Fe14CoPd [I4/mmm] by GGA-PBEsol -> unit cell volume (Z = 2) 363.4 Å³, volume per atom 11.36 Å³
RbK2VO4 [Ccc2] by r²SCAN -> unit cell volume 592.3 Å³, number of formula units Z 4
B1 AgBr by GGA-PBEsol -> unit cell volume 182.7 Å³, number of atoms in the cell 8
Se2I [C2/m] by r2SCAN+D3(BJ) -> unit cell volume 378.3 Å³, number of formula units Z 4
C6H6N10O10 [P21/c] by r2SCAN+rVV10 -> unit cell volume (Z = 2) 671.4 Å³
Ca2PBr [P-6m2] by GGA-PBEsol -> unit cell volume 122.9 Å³, number of atoms in the cell 4
AgCuIn2Te4 [I-42m] by GGA-PBEsol -> unit cell volume (16 atoms) 499.9 Å³
Ti2Nb2CN3 [I4/mmm] by PET-OMAD-S (machine-learned potential) -> unit cell volume 162.0 Å³, number of atoms in the cell 16, volume per atom 10.13 Å³